Calculated properties

Formula; Symmetry; Case; Functional; Remark; Result; observed
monoclinic InZnAgTe₃; Cm; vacancy on the indium sublattice; r2SCAN+rVV10 with HSE06 band edges; further charges may be stable; "(-1/0) level relative to the valence band maximum 0.03 eV; (-1/0) level's depth below the conduction band minimum 0.99 eV; (-3/-2) level relative to the valence band maximum 0.73 eV; (-3/-2) level's depth below the conduction band minimum 0.29 eV"; -
rhombohedral AgCrS₂ (silver chromium disulfide); R3m; -; r²SCAN; -; magnetization M 0.00 μ_B/atom; -
RaBr2F8; I-4; -; r²SCAN; -; "electric field gradient Vzz at Br -160 ×10²¹ V/m²; asymmetry parameter η of the Br EFG tensor 0.02; size of the Br NMR quadrupolar coupling CQ 1192 MHz; highest ν_NQR(Br) 596 MHz"; -
ScHfB4; Immm; -; r²SCAN; -; "mean atoms-in-molecules (AIM) charge on Sc 1.57 e; mean atoms-in-molecules (AIM) charge on Hf 1.71 e; mean atoms-in-molecules (AIM) charge on B -0.82 e"; -
hexagonal BiAgCa; P6₃/mmc; -; rev-vdW-DF2; -; ΔEf -0.49 eV per atom; -
orthorhombic Ru₄CrHf₅; Pmma; -; r²SCAN; -; "5d orbital population per Hf atom (occupied states) 2.9; DOS-weighted average of E − EF over occupied Hf 5d states -2.80 eV; 3d orbital population per Cr atom (occupied states) 5.1; DOS-weighted average of E − EF over occupied Cr 3d states -1.83 eV; 4d orbital population per Ru atom (occupied states) 7.4; DOS-weighted average of E − EF over occupied Ru 4d states -2.82 eV"; -
cubic IrMnHf₂; Fm3̄m; -; r²SCAN; -; "Fermi-level DOS including spin-orbit effects 0.10 per eV per atom; E_coh with spin-orbit coupling 6.04 eV per atom"; -
monoclinic LiN₃ (lithium azide); C2/m; -; r²SCAN; -; ΔEf -0.16 eV per atom; formation enthalpy = 2.6 kcal/mol (298 K)